Simulation summary

body-centered cubic lithium
functional: r2SCAN+D3(BJ)
conventional cell volume: 40.49 Å³
number of atoms in the cell: 2